Simulation summary

Crystal	Symmetry	Case	Functional	Transition level above valence band (+1/0) [eV]	Transition level below conduction band (+1/0) [eV]
Zr2ON2	P1, No. 1	S-for-N substitution (S_N), 1a site at (0.49, 0.8, 0.52)	r2SCAN with HSE06 band edges	2.64	0.01